Computed values

[r²SCAN] triclinic BaSiBi in P1, no. 1: volume of the unit cell = 766.9 Å³, number of atoms in the cell = 21, volume per atom = 36.52 Å³